Simulation summary

r2SCAN gives LaAu2Ga2Sn (space group P-3m1) a ρλ product along the least favorable axis of 22.5 ×10⁻¹⁶ Ω m².

r2SCAN gives Zr4SiC2P (space group P-6m2) a ρλ product along the least favorable axis of 54.7 ×10⁻¹⁶ Ω m².

r2SCAN gives Sc2GaTe (space group Cmcm) a ρλ product along the least favorable axis of 48.5 ×10⁻¹⁶ Ω m².

r2SCAN predicts that HfNiSi (space group Pnma) has a ρλ product along the least favorable axis of 140 ×10⁻¹⁶ Ω m².

r2SCAN predicts that Ca2PtZn (space group Amm2) has a ρλ product along the least favorable axis of 22.3 ×10⁻¹⁶ Ω m².

r2SCAN predicts that HfTaCu (space group P4/nmm) has a ρλ product along the least favorable axis of 22.7 ×10⁻¹⁶ Ω m².

r2SCAN gives ZrTl (space group P4/mmm) a ρλ product along the least favorable axis of 19.0 ×10⁻¹⁶ Ω m².

r2SCAN predicts that Ta5VMn4 (space group P4/mmm) has a ρλ product along the least favorable axis of 22.6 ×10⁻¹⁶ Ω m².

r2SCAN predicts that Ca4Au3Si (space group Pmm2) has a ρλ product along the least favorable axis of 37.7 ×10⁻¹⁶ Ω m².

r2SCAN gives Sc6AsSe3S2 (space group C2/m) a ρλ product along the least favorable axis of 30.0 ×10⁻¹⁶ Ω m².

r2SCAN gives Sc6SnAs2Te3 (space group C2/m) a ρλ product along the least favorable axis of 37.5 ×10⁻¹⁶ Ω m².

r2SCAN predicts that Sr2Mg16In (space group R3m) has a ρλ product along the least favorable axis of 26.0 ×10⁻¹⁶ Ω m².